DFT results

Within hybrid DFT (HSE06), Y₃Sc₂Al₂N₇ in I4/mmm, No. 139 is found to have a unit-cell volume (Z = 2) of 340.7 Å³.
ordered Ta₀.₆Nb₀.₄ in R3̄m, No. 166 was studied in HISS, where its unit-cell volume (hexagonal axes) equals 270.0 Å³ and its number of atoms in the cell equals 15.
Ti2CuPd5 in I4/mmm was studied in DFT (r2SCAN), where its unit-cell volume (Z = 2) equals 232.1 Å³ and its volume per atom equals 14.51 Å³.
Within r2SCAN+U, BaSr3Cu8(BO3)8 in P222 is found to have a unit-cell volume of 554.4 Å³ and a number of formula units Z of 1.
Within hybrid DFT (HSE06), Bi₂Ge₃O₉ in P6₃/m, No. 176 is found to have a unit-cell volume of 431.5 Å³ and a number of formula units Z of 2.
Within DFT (r2SCAN), LaYSbBi in R3m, No. 160 is found to have a unit-cell volume (hexagonal axes) of 400.4 Å³ and a number of atoms in the cell of 12.
Within SOGGA, Pb₄SnSe₃S₂ in Cm, No. 8 is found to have a unit-cell volume (Z = 2) of 529.7 Å³ and a volume per atom of 26.49 Å³.
Within r2SCAN+rVV10, Ba₃H₂Si₂O₆ in R3̄m, No. 166 is found to have a unit-cell volume (hexagonal axes, 39 atoms) of 587.0 Å³ and a volume per atom of 15.05 Å³.
Within DFT (r2SCAN), OsO₂ in I4/m, No. 87 is found to have a unit-cell volume (24 atoms) of 273.6 Å³.
SnGeO₄ in P2₁/c, No. 14 was studied in rigid-ion Morse (force field), where its unit-cell volume equals 119.9 Å³ and its number of formula units Z equals 2.
Within PET-OMAD-S (machine-learned potential), PdPtSn8 in C222 is found to have a unit-cell volume (20 atoms) of 468.8 Å³ and a volume per atom of 23.44 Å³.
ZnTe was studied in DFT (r2SCAN), where its unit-cell volume equals 228.7 Å³ and its number of atoms in the cell equals 8.
MoW₃Pt₈ in Immm, No. 71 was studied in DFT (r2SCAN), where its unit-cell volume equals 369.4 Å³, its number of formula units Z equals 2 and its volume per atom equals 15.39 Å³.
Rb₃SmBi₂Te₆ in C2/m, No. 12 was studied in r2SCAN+rVV10, where its unit-cell volume equals 917.5 Å³, its number of formula units Z equals 2 and its volume per atom equals 38.23 Å³.
sulvanite Cu3VS4 in P-43m was studied in r2SCAN+rVV10, where its unit-cell volume equals 152.0 Å³, its number of atoms in the cell equals 8 and its volume per atom equals 19.00 Å³.
ordered BeZnSe₀.₅S₀.₅Te in P3m1, No. 156 was studied in DFT (PBEsol), where its unit-cell volume equals 172.9 Å³ and its number of atoms in the cell equals 8.